{"formula": "Kr (krypton)", "sg": "P63/mmc", "case": "at 8 GPa", "xc": "DFT (LDA)", "reciprocal of the direction-averaged inverse hole effective mass [m0]": 0.923}
{"formula": "ordered Ba0.5Sr0.5Tl2Se2", "sg": "P2/m", "case": "on the lattice of BaSrTl4S4", "xc": "N12", "reciprocal of the direction-averaged inverse hole effective mass [m0]": 0.298}
{"formula": "Bi2InTe2Se2Cl", "sg": "Cm", "xc": "DFT (r2SCAN)", "remark": "doubtful: it relaxed to a cell whose proportions differ from the given one's by over 8%", "reciprocal of the direction-averaged inverse hole effective mass [m0]": 0.313, "Voigt–Reuss–Hill shear modulus [GPa]": 9.95, "polycrystalline Young's modulus (Hill) [GPa]": 26.26, "highest Gamma-point phonon wavenumber of the calculated cell [cm-1]": 184.8, "enthalpy of mixing ΔH_mix from the C2/m end members Bi2InSe4Cl and Bi2InTe4Cl [meV/atom]": 19.18, "VRH Poisson's ratio": 0.320}
{"formula": "BaCuPSe4", "sg": "I-4", "xc": "DFT (PBEsol)", "reciprocal of the direction-averaged inverse hole effective mass [m0]": 0.642, "Voigt–Reuss–Hill shear modulus [GPa]": 10.50, "polycrystalline Young's modulus (Hill) [GPa]": 28.21, "elastic stiffness constant C11 [GPa]": 55.32, "elastic stiffness constant C12 [GPa]": 21.63}
{"formula": "Be2Zn3S3Se2", "sg": "R3m", "xc": "r2SCAN+D3(BJ)", "reciprocal of the direction-averaged inverse hole effective mass [m0]": 0.487}
{"formula": "Sc4GaB3O12", "sg": "P-1", "xc": "DFT (PBEsol)", "remark": "doubtful", "reciprocal of the direction-averaged inverse hole effective mass [m0]": 2.389}
{"formula": "CuAu-ordered InCuS2", "experimental value": "InCuS2 (roquesite, I-42d): hole mass = 1.3 m_e (Hall effect)", "xc": "MS1", "remark": "doubtful: the gap is so narrow that the bands may be inverted", "reciprocal of the direction-averaged inverse hole effective mass [m0]": 0.192}